Crystal & Space group & Case & Method & Remark & Result \\
\hline
Pt9Ti2Ge & P4/mmm & - & r²SCAN & - & second-order elastic constant C11 339 GPa; second-order elastic constant C12 201 GPa; second-order elastic constant C13 197 GPa; second-order elastic constant C33 326 GPa; second-order elastic constant C44 88.3 GPa; second-order elastic constant C66 115 GPa \\
PtNiBa2O6 & P2_1/m & - & r2SCAN+U & - & theoretical density 7.19 g/cm^3; energy above the convex hull of competing phases 6 meV per atom \\
ordered Ta0.8Nb0.2Mo & P4/mmm & - & MVS & - & near-Fermi-level density of states (DOS, window half-width ≈ 0.2 eV) 0.694 states/eV per atom \\
BiInTa2O8 & P-1 & - & r²SCAN & - & compression modulus 147 GPa \\
Ti11Sb5 & C2 & neutral B interstitial, 32-atom cell, Sb-rich & GAM & doubtful: it includes the strain energy of another functional's geometry & defect formation energy 1.87 eV \\
C2H4CuN8O2 & P-1 & - & r2SCAN+rVV10 & - & nearest-neighbour O–H distance 0.98 Å; closest N–N contact distance 1.31 Å; nearest-neighbour C–N distance 1.33 Å; nearest-neighbour Cu–O distance 1.95 Å \\
GaIr2MgBa2 & Ibam & - & r²SCAN & - & second-order elastic constant C11 68.3 GPa; second-order elastic constant C12 31.6 GPa; second-order elastic constant C13 32.5 GPa; second-order elastic constant C22 34.9 GPa; second-order elastic constant C23 33.0 GPa; second-order elastic constant C33 66.1 GPa \\
SnTi3 & Pm-3m & - & r²SCAN & metallic, and in good metals electrons carry most of the heat & P-wave velocity VP 5.42 km/s; Debye temperature 362 K; κL,min 0.89 W/m-K \\
NiCu2Zn2 & Cmmm & - & r²SCAN & - & free-carrier plasma energy without interband screening 7.34 eV; lowest of the three principal unscreened plasma energies 6.89 eV; energy of the lowest-lying plasmon 12.49 eV; localized surface plasmon resonance quality factor −ε1/ε2 at 633 nm 0.84; solar absorptance αs (opaque) 29 %; luminous transmittance of a 10 nm thick film 33 % \\
Ni15Mg2Ca2 & R-3m & - & r²SCAN & - & mean atomic volume 12.9 A^3/atom \\
Mg8InGa2 & P-1 & - & r²SCAN & - & ρλ along the worst axis 14.0 ×10⁻¹⁶ Ω m² \\
AgSbTeO6 & P-31c & - & the study of doping limits (r2SCAN, against HSE06's band edges) & - & upper limit of the Fermi level under n-type doping, measured down from the CBM 0.06 eV; Fermi-level limit for hole doping, measured upward from the top of the valence band 0.75 eV \\
SnC & P3m1 & +0.8% biaxial strain in the (0001) plane & r²SCAN & doubtful & static εr 13.4 \\
TaPd & P4/nmm & at 600 K & r²SCAN & metallic, and in good metals electrons carry most of the heat; by r2SCAN, their part is 50 W/(m K) at 300 K; the lattice part leaves out scattering by electrons, so may be too high & lattice heat conductivity 7.7 W/m-K; isotopically pure lattice thermal conductivity 7.7 W/m-K; lattice thermal conductivity κL for 100 nm grains 6.4 W/m-K; phonon thermal diffusivity 3.1 mm²/s; isochoric heat capacity per unit volume 2.50 MJ/(m³ K); heat-capacity-weighted anharmonic linewidth-to-frequency ratio in percent 1.4 \\
Be2PoTe & Pmc21 & - & r2SCAN+rVV10 & - & rigidity modulus 38 GPa; Young's modulus (Y) 94 GPa \\
alpha-AgK2F4 & - & - & r²SCAN & - & logarithmic volume derivative of the magnetic moment 0.10; bulk modulus −V(∂P/∂V) 41.1 GPa \\
Nowotny–Juza MgLiAs & - & - & HSE06 + spin-orbit coupling & - & intrinsic Seebeck coefficient at 900 K -461 μV/K \\
CaGeO3 perovskite & Pnma & +1% uniaxial strain along [001], other dimensions held & r2SCAN+D3(BJ) & - & calculated smallest direct gap 2.919 eV \\
MnSmTeO6 & Cc & - & r2SCAN+U & - & magnitude of the Mn spin magnetic moment with spin-orbit coupling, excluding 4f moments 3.36 Bohr magnetons; net spin magnetic moment with spin-orbit coupling, excluding 4f moments 4.00 μB per formula unit \\
OsCsF8 & P4/nmm & - & r²SCAN & - & TN 1.9 K; TMF 6.8 K; Curie–Weiss temperature -6.3 K; magnon band width 3.7 meV; spin-wave velocity vsw (maximum) 2.6 km/s; slowest magnon speed 0.41 km/s \\
BaPd2Al2 & P4/nmm & - & r²SCAN & - & magnetization M 0.00 μ_B/atom \\
ScVO3 & Pnma & - & r2SCAN+U & - & rigidity modulus 82 GPa; Young's modulus (Y) 217 GPa \\
Li3V2Sb4 & P63/mmc & - & PBEsol+DMFT at 600 K with a fixed double counting, paramagnetic & - & calculated paramagnetic-phase band gap from dynamical mean-field theory 0.0 eV; effective mass enhancement from dynamical mean-field theory 2.25; Sommerfeld constant per formula unit calculated within DMFT 31.4 mJ/(mol K²); DMFT instantaneous local magnetic moment 2.369 Bohr magnetons; long-time μ_loc (DMFT) 1.42 Bohr magnetons \\
Cu4YCaSi4(103) surface & P4/mmm & top layer 2 Cu, then 2 Si & r²SCAN & - & E_surf 1.32 J/m² \\